Compound & Space group & Method & Result \\
\hline
orthorhombic Al₂BeGaGeN₅ & No. 36 & r²SCAN & cell volume 406.4 Å³; number of formula units Z 4 \\
orthorhombic Ca₃O₇Sn₂ & No. 62 & r²SCAN & cell volume 629.3 Å³; number of formula units Z 4 \\
rhombohedral InPTeZn & No. 160 & vdW-DF2 & unit-cell volume (hexagonal axes) 364.1 Å³; number of formula units Z 3 \\
monoclinic ordered AlSb₀.₃₇₅P₀.₆₂₅ & No. 5 & r²SCAN & cell volume V 789.1 Å³; number of atoms in the cell 32 \\